DFT results

CdBeBr4 (cadmium beryllium bromide) in #112 by r2SCAN+rVV10 shifted to the HSE06 gap -> long-wavelength index of refraction 1.85, high-frequency dielectric constant 3.43, refractive index at a wavelength of 589 nm 1.89, long-wavelength birefringence 0.010, Δn(589 nm) 0.009, Abbe number V_d 29
RbKAl2Br8 in R-3 by r2SCAN+rVV10 shifted to the HSE06 gap -> long-wavelength index of refraction 1.71, high-frequency dielectric constant 2.91, refractive index at a wavelength of 589 nm 1.73, long-wavelength birefringence 0.006, Δn(589 nm) 0.007, Abbe number V_d 38
orthorhombic MnLuO3 by r2SCAN+U shifted to the HSE06 gap -> long-wavelength index of refraction 2.25, high-frequency dielectric constant 5.08, refractive index at a wavelength of 589 nm 2.40, long-wavelength birefringence 0.145, Δn(589 nm) 0.235, energy at which direct absorption first reaches 1 per micrometre 2.71 eV
FrAsTeO6 in #149 by r2SCAN shifted to the HSE06 gap -> long-wavelength index of refraction 1.75, high-frequency dielectric constant 3.06, refractive index at a wavelength of 589 nm 1.77, long-wavelength birefringence 0.054, Δn(589 nm) 0.058, Abbe number V_d 45
GdNpO4 (gadolinium neptunium oxide) in #123 by r2SCAN shifted to the HSE06 gap -> long-wavelength index of refraction 2.47, high-frequency dielectric constant 6.09, refractive index at a wavelength of 589 nm 2.75, long-wavelength birefringence 0.332, Δn(589 nm) 0.606, energy at which direct absorption first reaches 1 per micrometre 2.61 eV
Na3Cu3As2 (sodium copper arsenide) in #166 by r2SCAN shifted to the HSE06 gap -> long-wavelength index of refraction 3.37, high-frequency dielectric constant 11.4, refractive index at a wavelength of 589 nm 4.41, long-wavelength birefringence 0.571, Δn(589 nm) 1.392, energy at which direct absorption first reaches 1 per micrometre 1.21 eV
Li4GaOsO6 in C2 by r2SCAN shifted to the HSE06 gap -> long-wavelength index of refraction 2.08, high-frequency dielectric constant 4.33, refractive index at a wavelength of 589 nm 2.18, long-wavelength birefringence 0.174, Δn(589 nm) 0.260, Abbe number V_d 9.6
Ba4ErRu3O12 (barium erbium ruthenium oxide) in #8 by r2SCAN shifted to the HSE06 gap -> long-wavelength index of refraction 2.51, high-frequency dielectric constant 6.30, refractive index at a wavelength of 589 nm 3.41, long-wavelength birefringence 0.644, Δn(589 nm) 2.054, energy at which direct absorption first reaches 1 per micrometre 1.73 eV
KLiWO4 (potassium lithium tungsten oxide) in #9 by r2SCAN shifted to the HSE06 gap -> long-wavelength index of refraction 1.69, high-frequency dielectric constant 2.85, refractive index at a wavelength of 589 nm 1.71, long-wavelength birefringence 0.004, Δn(589 nm) 0.004, Abbe number V_d 41
CsKCd2P2 (cesium potassium cadmium phosphide) in #164 by r2SCAN+rVV10 shifted to the HSE06 gap -> long-wavelength index of refraction 2.79, high-frequency dielectric constant 7.80, refractive index at a wavelength of 589 nm 3.02, long-wavelength birefringence 0.764, Δn(589 nm) 0.760, energy at which direct absorption first reaches 1 per micrometre 1.11 eV
C14H22Cl4N2NiO10 in #2 by r2SCAN+rVV10 shifted to the HSE06 gap -> long-wavelength index of refraction 1.66, high-frequency dielectric constant 2.75, refractive index at a wavelength of 589 nm 1.68, long-wavelength birefringence 0.145, Δn(589 nm) 0.162, Abbe number V_d 39
RaAg2GeSe4 in I222 by r2SCAN+rVV10 shifted to the HSE06 gap -> long-wavelength index of refraction 2.59, high-frequency dielectric constant 6.69, refractive index at a wavelength of 589 nm 2.83, long-wavelength birefringence 0.160, Δn(589 nm) 0.213, energy at which direct absorption first reaches 1 per micrometre 2.42 eV
C18H26K2N2O4S4 in #2 by r2SCAN+rVV10 shifted to the HSE06 gap -> long-wavelength index of refraction 1.79, high-frequency dielectric constant 3.20, refractive index at a wavelength of 589 nm 1.84, long-wavelength birefringence 0.152, Δn(589 nm) 0.175, Abbe number V_d 22
C4H10I3NOPb in #19 by r2SCAN shifted to the HSE06 gap+SOC -> long-wavelength index of refraction 2.09, high-frequency dielectric constant 4.37, refractive index at a wavelength of 589 nm 2.23, long-wavelength birefringence 0.135, Δn(589 nm) 0.193, Abbe number V_d 8.6
Ba3TeS2 in P-3m1 by r2SCAN+rVV10 shifted to the HSE06 gap -> long-wavelength index of refraction 2.21, high-frequency dielectric constant 4.88, refractive index at a wavelength of 589 nm 2.36, long-wavelength birefringence 0.010, Δn(589 nm) 0.006, energy at which direct absorption first reaches 1 per micrometre 2.65 eV
C10H18O2 in #5 by r2SCAN+rVV10 shifted to the HSE06 gap -> long-wavelength index of refraction 1.61, high-frequency dielectric constant 2.59, refractive index at a wavelength of 589 nm 1.63, long-wavelength birefringence 0.084, Δn(589 nm) 0.094, Abbe number V_d 52
SiS2 in #14 by r2SCAN+rVV10 shifted to the HSE06 gap -> long-wavelength index of refraction 2.12, high-frequency dielectric constant 4.51, refractive index at a wavelength of 589 nm 2.19, long-wavelength birefringence 0.101, Δn(589 nm) 0.118, Abbe number V_d 24
Rb2BaSnSe4 in I-42m by r2SCAN+rVV10 shifted to the HSE06 gap -> long-wavelength index of refraction 2.25, high-frequency dielectric constant 5.07, refractive index at a wavelength of 589 nm 2.41, long-wavelength birefringence 0.064, Δn(589 nm) 0.074, Abbe number V_d 8.2
C10H11BrO in P21 by r2SCAN+rVV10 shifted to the HSE06 gap -> long-wavelength index of refraction 1.76, high-frequency dielectric constant 3.09, refractive index at a wavelength of 589 nm 1.79, long-wavelength birefringence 0.063, Δn(589 nm) 0.071, Abbe number V_d 30
SnTlBrF2 in #11 by r2SCAN+rVV10 shifted to the HSE06 gap -> long-wavelength index of refraction 2.08, high-frequency dielectric constant 4.32, refractive index at a wavelength of 589 nm 2.17, long-wavelength birefringence 0.121, Δn(589 nm) 0.149, Abbe number V_d 15
Na3FePd2O6 (sodium iron palladium oxide) in #2 by r2SCAN+U shifted to the HSE06 gap -> long-wavelength index of refraction 2.33, high-frequency dielectric constant 5.41, refractive index at a wavelength of 589 nm 2.58, long-wavelength birefringence 0.343, Δn(589 nm) 0.544, energy at which direct absorption first reaches 1 per micrometre 2.26 eV
Ba3Fe2WO9 (barium iron tungsten oxide) in #186 by r2SCAN+U shifted to the HSE06 gap -> long-wavelength index of refraction 2.16, high-frequency dielectric constant 4.69, refractive index at a wavelength of 589 nm 2.24, long-wavelength birefringence 0.001, Δn(589 nm) 0.000, Abbe number V_d 20
Ba7ZrB6O18 in #148 by r2SCAN shifted to the HSE06 gap -> long-wavelength index of refraction 1.74, high-frequency dielectric constant 3.04, refractive index at a wavelength of 589 nm 1.76, long-wavelength birefringence 0.006, Δn(589 nm) 0.007, Abbe number V_d 53
(H3O)2SnCl6·8H2O in #14 by r2SCAN+rVV10 shifted to the HSE06 gap -> long-wavelength index of refraction 1.60, high-frequency dielectric constant 2.57, refractive index at a wavelength of 589 nm 1.62, long-wavelength birefringence 0.015, Δn(589 nm) 0.016, Abbe number V_d 44
Mn2CsP6O18 in #2 by r2SCAN+U shifted to the HSE06 gap -> long-wavelength index of refraction 1.68, high-frequency dielectric constant 2.83, long-wavelength birefringence 0.293, Δn(589 nm) 1.154, energy at which direct absorption first reaches 1 per micrometre 1.73 eV, calculated absorption onset relative to the band gap 0.01 eV
RbMoO6I in #33 by r2SCAN shifted to the HSE06 gap -> long-wavelength index of refraction 2.02, high-frequency dielectric constant 4.06, refractive index at a wavelength of 589 nm 2.08, long-wavelength birefringence 0.093, Δn(589 nm) 0.099, Abbe number V_d 20
Ga4SiO8 in C2/m by r2SCAN shifted to the HSE06 gap -> long-wavelength index of refraction 1.80, high-frequency dielectric constant 3.24, refractive index at a wavelength of 589 nm 1.82, long-wavelength birefringence 0.044, Δn(589 nm) 0.044, Abbe number V_d 54
Cs2GaCrF6 (cesium gallium chromium fluoride) in #225 by r2SCAN+U shifted to the HSE06 gap -> long-wavelength index of refraction 1.68, high-frequency dielectric constant 2.82, refractive index at a wavelength of 589 nm 1.71, Abbe number V_d 31, energy at which direct absorption first reaches 1 per micrometre 5.09 eV, calculated absorption onset relative to the band gap 0.02 eV
Ba2PaN3 (barium protactinium nitride) in #12 by r2SCAN shifted to the HSE06 gap -> long-wavelength index of refraction 2.66, high-frequency dielectric constant 7.08, refractive index at a wavelength of 589 nm 3.01, long-wavelength birefringence 0.054, Δn(589 nm) 0.161, energy at which direct absorption first reaches 1 per micrometre 1.82 eV
KUO5C in #194 by r2SCAN+U shifted to the HSE06 gap -> long-wavelength index of refraction 1.71, high-frequency dielectric constant 2.93, refractive index at a wavelength of 589 nm 1.73, long-wavelength birefringence 0.118, Δn(589 nm) 0.122, Abbe number V_d 60
FePO4 in #2 by r2SCAN+U shifted to the HSE06 gap -> long-wavelength index of refraction 1.75, high-frequency dielectric constant 3.07, refractive index at a wavelength of 589 nm 1.80, long-wavelength birefringence 0.033, Δn(589 nm) 0.038, Abbe number V_d 21 [experimental value: FePO4 (heterosite, Pnma): refractive index 1.89 (at 589 nm, middle principal value, natural mineral, may contain Mn)]
TiHTeI in R3m by r2SCAN+rVV10 shifted to the HSE06 gap -> long-wavelength index of refraction 3.35, high-frequency dielectric constant 11.3, refractive index at a wavelength of 589 nm 4.63, long-wavelength birefringence 0.408, Δn(589 nm) 1.210, energy at which direct absorption first reaches 1 per micrometre 2.00 eV